Simulation summary

Crystal; Space group; Theory; Result
CuZn4; I4/m; DFT (r2SCAN); "unscreened plasma energy of the conduction electrons 9.25 eV; energy of the lowest-lying plasmon 12.27 eV; LSPR quality factor −ε′/ε″ (λ = 633 nm) 1.1; solar absorptivity of the opaque material 19 %; daylight transmittance of a 10 nm film 15 %; width of the hyperbolic region 0.00 eV"
BaCa2Ge4; Immm; DFT (r2SCAN); "unscreened plasma energy of the conduction electrons 3.55 eV; unscreened plasma energy (minimum over polarisation directions) 2.37 eV; energy of the lowest-lying plasmon 12.57 eV; solar absorptivity of the opaque material 57 %; daylight transmittance of a 10 nm film 34 %; width of the hyperbolic region 0.11 eV"
Sc3Ni8In; R3m; DFT (r2SCAN); "unscreened plasma energy of the conduction electrons 2.92 eV; unscreened plasma energy (minimum over polarisation directions) 2.66 eV; energy of the lowest-lying plasmon 11.80 eV; LSPR quality factor −ε′/ε″ (λ = 633 nm) 0.44; solar absorptivity of the opaque material 37 %; daylight transmittance of a 10 nm film 25 %"
Ti4AlSnN2; P-6m2; DFT (r2SCAN); "unscreened plasma energy of the conduction electrons 3.96 eV; unscreened plasma energy (minimum over polarisation directions) 2.56 eV; energy of the lowest-lying plasmon 15.01 eV; solar absorptivity of the opaque material 44 %; daylight transmittance of a 10 nm film 22 %; width of the hyperbolic region 0.00 eV"
Zr3Rh4Ge4; Immm; DFT (r2SCAN); "unscreened plasma energy of the conduction electrons 3.06 eV; unscreened plasma energy (minimum over polarisation directions) 2.38 eV; energy of the lowest-lying plasmon 19.31 eV; solar absorptivity of the opaque material 46 %; daylight transmittance of a 10 nm film 21 %; width of the hyperbolic region 0.00 eV"
ZrRhZn; Cmcm; DFT (r2SCAN); "unscreened plasma energy of the conduction electrons 4.80 eV; unscreened plasma energy (minimum over polarisation directions) 3.66 eV; energy of the lowest-lying plasmon 14.35 eV; LSPR quality factor −ε′/ε″ (λ = 633 nm) 0.02; solar absorptivity of the opaque material 44 %; daylight transmittance of a 10 nm film 31 %"
CuNiTe2; P-4m2; r2SCAN+rVV10; "unscreened plasma energy of the conduction electrons 4.95 eV; unscreened plasma energy (minimum over polarisation directions) 4.42 eV; energy of the lowest-lying plasmon 3.37 eV; optical transparency window width ΔE above the plasmon 0.00 eV; LSPR quality factor −ε′/ε″ (λ = 633 nm) 1.1; solar absorptivity of the opaque material 40 %"
Ba2ZnIn4Al3; P-4m2; DFT (r2SCAN); "unscreened plasma energy of the conduction electrons 3.89 eV; unscreened plasma energy (minimum over polarisation directions) 2.30 eV; energy of the lowest-lying plasmon 11.08 eV; solar absorptivity of the opaque material 40 %; daylight transmittance of a 10 nm film 16 %; width of the hyperbolic region 0.00 eV"
BaMnAgP; P4/nmm; DFT (r2SCAN); "unscreened plasma energy of the conduction electrons 1.53 eV; unscreened plasma energy (minimum over polarisation directions) 1.17 eV; energy of the lowest-lying plasmon 10.90 eV; solar absorptivity of the opaque material 56 %; daylight transmittance of a 10 nm film 49 %; width of the hyperbolic region 0.00 eV"
TaGaAl2; I4/mmm; DFT (r2SCAN); "unscreened plasma energy of the conduction electrons 2.28 eV; unscreened plasma energy (minimum over polarisation directions) 2.02 eV; energy of the lowest-lying plasmon 18.07 eV; solar absorptivity of the opaque material 49 %; daylight transmittance of a 10 nm film 13 %; width of the hyperbolic region 0.00 eV"
La2ZnGa10; I4/mmm; DFT (r2SCAN); "unscreened plasma energy of the conduction electrons 4.95 eV; unscreened plasma energy (minimum over polarisation directions) 2.00 eV; energy of the lowest-lying plasmon 13.43 eV; LSPR quality factor −ε′/ε″ (λ = 633 nm) 0.22; solar absorptivity of the opaque material 32 %; daylight transmittance of a 10 nm film 15 %"
Ca6Pd5Ag; Cmmm; DFT (r2SCAN); "unscreened plasma energy of the conduction electrons 4.43 eV; unscreened plasma energy (minimum over polarisation directions) 4.34 eV; energy of the lowest-lying plasmon 9.66 eV; LSPR quality factor −ε′/ε″ (λ = 633 nm) 1.8; solar absorptivity of the opaque material 30 %; daylight transmittance of a 10 nm film 50 %"
CaMg4Ga2; Cmmm; DFT (r2SCAN); "unscreened plasma energy of the conduction electrons 5.75 eV; unscreened plasma energy (minimum over polarisation directions) 5.27 eV; energy of the lowest-lying plasmon 11.92 eV; LSPR quality factor −ε′/ε″ (λ = 633 nm) 0.54; solar absorptivity of the opaque material 31 %; daylight transmittance of a 10 nm film 21 %"
Ca3Pd2Ga4; C2/m; DFT (r2SCAN); "unscreened plasma energy of the conduction electrons 3.36 eV; unscreened plasma energy (minimum over polarisation directions) 2.70 eV; energy of the lowest-lying plasmon 12.54 eV; LSPR quality factor −ε′/ε″ (λ = 633 nm) 0.48; solar absorptivity of the opaque material 37 %; daylight transmittance of a 10 nm film 30 %"
LaYCo4P4; P4/mmm; DFT (r2SCAN); "unscreened plasma energy of the conduction electrons 3.93 eV; energy of the lowest-lying plasmon 17.87 eV; solar absorptivity of the opaque material 48 %; daylight transmittance of a 10 nm film 33 %; width of the hyperbolic region 0.00 eV; absorptive part ε2 of the interband dielectric function averaged from 800 to 2500 nm 25"
YTe2Se; Cmcm; r2SCAN+rVV10; "unscreened plasma energy of the conduction electrons 6.58 eV; unscreened plasma energy (minimum over polarisation directions) 0.36 eV; energy of the lowest-lying plasmon 16.86 eV; LSPR quality factor −ε′/ε″ (λ = 633 nm) 1.9; solar absorptivity of the opaque material 39 %"
TaWMn4; F-43m; DFT (r2SCAN); "unscreened plasma energy of the conduction electrons 1.92 eV; energy of the lowest-lying plasmon 21.76 eV; LSPR quality factor −ε′/ε″ (λ = 633 nm) 0.01; solar absorptivity of the opaque material 37 %; daylight transmittance of a 10 nm film 14 %; absorptive part ε2 of the interband dielectric function averaged from 800 to 2500 nm 58"
YFe4B; P6/mmm; DFT (r2SCAN); "unscreened plasma energy of the conduction electrons 3.33 eV; unscreened plasma energy (minimum over polarisation directions) 2.65 eV; energy of the lowest-lying plasmon 8.97 eV; LSPR quality factor −ε′/ε″ (λ = 633 nm) 0.14; solar absorptivity of the opaque material 41 %; daylight transmittance of a 10 nm film 23 %"
Y2Ag3; Fdd2; DFT (r2SCAN); "unscreened plasma energy of the conduction electrons 2.73 eV; unscreened plasma energy (minimum over polarisation directions) 2.58 eV; energy of the lowest-lying plasmon 10.15 eV; LSPR quality factor −ε′/ε″ (λ = 633 nm) 1.0; solar absorptivity of the opaque material 32 %; daylight transmittance of a 10 nm film 38 %"
La4Ag3Zn2; P-3m1; DFT (r2SCAN); "unscreened plasma energy of the conduction electrons 3.07 eV; unscreened plasma energy (minimum over polarisation directions) 2.58 eV; energy of the lowest-lying plasmon 11.15 eV; LSPR quality factor −ε′/ε″ (λ = 633 nm) 0.46; solar absorptivity of the opaque material 38 %; daylight transmittance of a 10 nm film 27 %"
SrCdGa3; I-4m2; DFT (r2SCAN); "unscreened plasma energy of the conduction electrons 4.83 eV; unscreened plasma energy (minimum over polarisation directions) 3.66 eV; energy of the lowest-lying plasmon 11.90 eV; solar absorptivity of the opaque material 40 %; daylight transmittance of a 10 nm film 16 %; width of the hyperbolic region 0.00 eV"
CaLa2YRh; P4/mmm; DFT (r2SCAN); "unscreened plasma energy of the conduction electrons 2.96 eV; energy of the lowest-lying plasmon 10.24 eV; LSPR quality factor −ε′/ε″ (λ = 633 nm) 0.26; solar absorptivity of the opaque material 43 %; daylight transmittance of a 10 nm film 34 %; width of the hyperbolic region 0.00 eV"
Sr2Pt3GeSi4; P-4m2; DFT (r2SCAN); "unscreened plasma energy of the conduction electrons 4.71 eV; unscreened plasma energy (minimum over polarisation directions) 2.18 eV; energy of the lowest-lying plasmon 16.04 eV; LSPR quality factor −ε′/ε″ (λ = 633 nm) 0.47; solar absorptivity of the opaque material 38 %; daylight transmittance of a 10 nm film 32 %"
La3Y4S8; C2/m; DFT (r2SCAN); "unscreened plasma energy of the conduction electrons 3.89 eV; energy of the lowest-lying plasmon 2.10 eV; optical transparency window width ΔE above the plasmon 0.00 eV; LSPR quality factor −ε′/ε″ (λ = 633 nm) 0.42; solar absorptivity of the opaque material 48 %; daylight transmittance of a 10 nm film 82 %"
NbPdPt; Cmcm; DFT (r2SCAN); "unscreened plasma energy of the conduction electrons 5.43 eV; unscreened plasma energy (minimum over polarisation directions) 3.86 eV; energy of the lowest-lying plasmon 11.85 eV; solar absorptivity of the opaque material 40 %; daylight transmittance of a 10 nm film 20 %; width of the hyperbolic region 0.00 eV"
V4NiGeC2; P-6m2; DFT (r2SCAN); "unscreened plasma energy of the conduction electrons 3.24 eV; unscreened plasma energy (minimum over polarisation directions) 1.80 eV; energy of the lowest-lying plasmon 18.71 eV; LSPR quality factor −ε′/ε″ (λ = 633 nm) 0.00; solar absorptivity of the opaque material 40 %; daylight transmittance of a 10 nm film 19 %"
La2Ni2Pd5In; P4/mbm; DFT (r2SCAN); "unscreened plasma energy of the conduction electrons 2.47 eV; unscreened plasma energy (minimum over polarisation directions) 1.90 eV; energy of the lowest-lying plasmon 11.01 eV; LSPR quality factor −ε′/ε″ (λ = 633 nm) 0.06; solar absorptivity of the opaque material 43 %; daylight transmittance of a 10 nm film 23 %"
Hf3Rh4Zn; R-3m; DFT (r2SCAN); "unscreened plasma energy of the conduction electrons 4.60 eV; energy of the lowest-lying plasmon 12.57 eV; solar absorptivity of the opaque material 49 %; daylight transmittance of a 10 nm film 39 %; width of the hyperbolic region 0.00 eV; absorptive part ε2 of the interband dielectric function averaged from 800 to 2500 nm 20"
VRh3; Pm-3m; DFT (r2SCAN); "unscreened plasma energy of the conduction electrons 5.68 eV; energy of the lowest-lying plasmon 9.47 eV; LSPR quality factor −ε′/ε″ (λ = 633 nm) 0.10; solar absorptivity of the opaque material 26 %; daylight transmittance of a 10 nm film 5 %; absorptive part ε2 of the interband dielectric function averaged from 800 to 2500 nm 72"
WPd6Cu; P4/mmm; DFT (r2SCAN); "unscreened plasma energy of the conduction electrons 3.20 eV; unscreened plasma energy (minimum over polarisation directions) 1.98 eV; energy of the lowest-lying plasmon 22.58 eV; LSPR quality factor −ε′/ε″ (λ = 633 nm) 0.24; solar absorptivity of the opaque material 34 %; daylight transmittance of a 10 nm film 12 %"
Pd9ZnSb2; P4/mmm; DFT (r2SCAN); "unscreened plasma energy of the conduction electrons 2.07 eV; LSPR quality factor −ε′/ε″ (λ = 633 nm) 0.16; solar absorptivity of the opaque material 35 %; daylight transmittance of a 10 nm film 14 %; width of the hyperbolic region 0.00 eV; absorptive part ε2 of the interband dielectric function averaged from 800 to 2500 nm 52"
ZnInSn2; P4/mmm; DFT (r2SCAN); "unscreened plasma energy of the conduction electrons 9.46 eV; unscreened plasma energy (minimum over polarisation directions) 8.21 eV; energy of the lowest-lying plasmon 12.37 eV; LSPR quality factor −ε′/ε″ (λ = 633 nm) 1.9; solar absorptivity of the opaque material 12 %; daylight transmittance of a 10 nm film 11 %"